Simulation summary

triclinic Mg1 O7 S1 Sn2 Zn3 [P1], far pair by r²SCAN (remark: doubtful: the reference from which the result counts may be unsound) => pair interaction energy E_int (negative values indicate attraction) -0.422 eV
monoclinic In3 P1 Si3 Te8 [C2/m], far pair by r2SCAN+D3(BJ)-ATM (remark: doubtful: it includes the strain energy of another functional's geometry) => pair interaction energy E_int (negative values indicate attraction) -0.111 eV